In₃Ru (P4₂/mnm) by PET-OMat-S (machine-learned potential) => unit-cell volume (Z = 4) 369.7 Å³
PtY (Cmcm) by r2SCAN => unit-cell volume 177.0 Å³, number of formula units Z 4
V₃Ti₃C₂N₄ (P3m1) by N12 => unit-cell volume 106.5 Å³, number of formula units Z 1, volume per atom 8.873 Å³
Pd₂NiLi (Fm3̄m) by r2SCAN => unit-cell volume (Z = 4) 209.1 Å³
RuPo2 (Pnnm) by r2SCAN => unit-cell volume 155.8 Å³, number of atoms in the cell 6
Au₂AgPt₃Mg₆Ba₃ (Fmm2) by r2SCAN => unit-cell volume 1447 Å³, number of formula units Z 4
AlGaZnSe₄ (I4̄) by PET-OMat-S+D3(BJ) (machine-learned potential) => unit-cell volume 331.3 Å³, number of formula units Z 2
MnCaF₆ (R3̄) by WC => unit-cell volume (hexagonal axes, Z = 3) 362.0 Å³